Calculated properties

At the PBEsol level, HgZn₃Pt₄Hf₄ [P1̄] (remark: doubtful: the cell and its end members may not have kept one structure) shows an energy of mixing from HfPtZn and HfPtHg in the Cmcm structure of 0.673 meV/atom.